Simulation summary

Ba$_3$Yb$_2$O$_5$Cl$_2$ (space group I4/mmm, No. 139) by r²SCAN -> in-plane (ab) electron effective mass 23 m0
W$_2$P (space group I4/mcm, No. 140), at the lattice parameters of W$_2$B by PBEsol -> lowest optical phonon frequency at Γ (imaginary shown as negative) 153.9 cm-1